Formula  Symmetry  Method  Remark  Result
tetragonal Ca4Bi2O  No. 139  HSE06+SOC  -  undoped Seebeck coefficient at 600 K in the density-of-states scattering model -148 uV/K; undoped Seebeck coefficient at 900 K in the density-of-states scattering model -64 uV/K
monoclinic Hf3Pd4As4  No. 6  r2SCAN+SOC  The undoped crystal's own electrons and holes change the coefficient by 10 μV/K or more up to 10²⁰ per cm³ at 300 K, up to 10²⁰ at 600 K and up to 10²¹ at 900 K, and the second set's often at heavier doping and lower temperature too. Those values, of which some even have their sign reversed, hang on the overlap, and on giving electrons and holes the same relaxation time. r2SCAN can close a real gap. HSE06 gives these bands no gap  undoped Seebeck coefficient at 300 K in the density-of-states scattering model 17 uV/K; undoped Seebeck coefficient at 600 K in the density-of-states scattering model 15 uV/K; undoped Seebeck coefficient at 900 K in the density-of-states scattering model 14 uV/K
Sr2VN3  C2/c  r2SCAN+SOC  -  undoped Seebeck coefficient at 900 K in the density-of-states scattering model -791 uV/K
Ca2ZnBi2  Cmc21  r2SCAN+SOC  The undoped crystal's own electrons and holes change the coefficient by 10 μV/K or more up to 10¹⁹ per cm³ at 300 K, up to 10²⁰ at 600 K and up to 10²⁰ at 900 K, and the second set's often at heavier doping and lower temperature too. Those values, of which some even have their sign reversed, hang on the overlap, and on giving electrons and holes the same relaxation time. r2SCAN can close a real gap. HSE06 gives these bands no gap  undoped Seebeck coefficient at 300 K in the density-of-states scattering model -3 uV/K; undoped Seebeck coefficient at 600 K in the density-of-states scattering model 2 uV/K; undoped Seebeck coefficient at 900 K in the density-of-states scattering model 8 uV/K
orthorhombic SrIr2B2  No. 70  r2SCAN+SOC  The undoped crystal's own electrons and holes change the coefficient by 10 μV/K or more up to 10²¹ per cm³ at 300 K, up to 10²¹ at 600 K and up to 10²¹ at 900 K, and the second set's often at heavier doping and lower temperature too. Those values hang on the overlap, and on giving electrons and holes the same relaxation time. r2SCAN can close a real gap. HSE06 gives these bands no gap  undoped Seebeck coefficient at 300 K in the density-of-states scattering model 5 uV/K; undoped Seebeck coefficient at 600 K in the density-of-states scattering model 9 uV/K; undoped Seebeck coefficient at 900 K in the density-of-states scattering model 11 uV/K
orthorhombic zirconium diphosphide  No. 62  r2SCAN+SOC  The undoped crystal's own electrons and holes change the coefficient by 10 μV/K or more up to 10²¹ per cm³ at 300 K, up to 10²¹ at 600 K and up to 10²¹ at 900 K, and the second set's often at heavier doping and lower temperature too. Those values, of which some even have their sign reversed, hang on the overlap, and on giving electrons and holes the same relaxation time. r2SCAN can close a real gap. HSE06 gives these bands no gap  undoped Seebeck coefficient at 600 K in the density-of-states scattering model 9 uV/K; undoped Seebeck coefficient at 900 K in the density-of-states scattering model 12 uV/K
Zn2Sn2SbP3  C2  HSE06+SOC  -  undoped Seebeck coefficient at 600 K in the density-of-states scattering model -776 uV/K; undoped Seebeck coefficient at 900 K in the density-of-states scattering model -508 uV/K
tetragonal Ag2CuAsS4  No. 82  r2SCAN+SOC  The undoped crystal's own electrons and holes change the coefficient by 10 μV/K or more up to 10¹⁸ per cm³ at 600 K and up to 10¹⁹ at 900 K, and the second set's often at heavier doping and lower temperature too. Those values, of which some even have their sign reversed, hang on the gap, and on giving electrons and holes the same relaxation time. r2SCAN usually makes a gap too narrow. HSE06 gives these bands a gap of 1.34 eV  undoped Seebeck coefficient at 300 K in the density-of-states scattering model -908 uV/K; undoped Seebeck coefficient at 600 K in the density-of-states scattering model -422 uV/K; undoped Seebeck coefficient at 900 K in the density-of-states scattering model -268 uV/K
BaMg3Sn2  C2/m  r2SCAN+SOC  The undoped crystal's own electrons and holes change the coefficient by 10 μV/K or more up to 10²¹ per cm³ at 300 K, up to 10²¹ at 600 K and up to 10²¹ at 900 K, and the second set's often at heavier doping and lower temperature too. Those values hang on the overlap, and on giving electrons and holes the same relaxation time. r2SCAN can close a real gap. HSE06 gives these bands no gap  undoped Seebeck coefficient at 300 K in the density-of-states scattering model 16 uV/K; undoped Seebeck coefficient at 600 K in the density-of-states scattering model 23 uV/K; undoped Seebeck coefficient at 900 K in the density-of-states scattering model 26 uV/K
Al2AsP  I-42d  r2SCAN+SOC  -  undoped Seebeck coefficient at 900 K in the density-of-states scattering model -776 uV/K
monoclinic copper cadmium germanium selenide  No. 7  r2SCAN+SOC  The undoped crystal's own electrons and holes change the coefficient by 10 μV/K or more up to 10¹⁸ per cm³ at 300 K, up to 10¹⁹ at 600 K and up to 10²⁰ at 900 K, and the second set's often at heavier doping and lower temperature too. Those values, of which some even have their sign reversed, hang on the gap, and on giving electrons and holes the same relaxation time. r2SCAN usually makes a gap too narrow. HSE06 gives these bands a gap of 0.85 eV  undoped Seebeck coefficient at 300 K in the density-of-states scattering model -242 uV/K; undoped Seebeck coefficient at 600 K in the density-of-states scattering model -116 uV/K; undoped Seebeck coefficient at 900 K in the density-of-states scattering model -81 uV/K
Cu2GeTe3  Imm2  r2SCAN+SOC  The undoped crystal's own electrons and holes change the coefficient by 10 μV/K or more up to 10²¹ per cm³ at 300 K, up to 10²¹ at 600 K and up to 10²¹ at 900 K, and the second set's often at heavier doping and lower temperature too. Those values, of which some even have their sign reversed, hang on the overlap, and on giving electrons and holes the same relaxation time. r2SCAN can close a real gap  undoped Seebeck coefficient at 300 K in the density-of-states scattering model -9 uV/K; undoped Seebeck coefficient at 600 K in the density-of-states scattering model -14 uV/K; undoped Seebeck coefficient at 900 K in the density-of-states scattering model -15 uV/K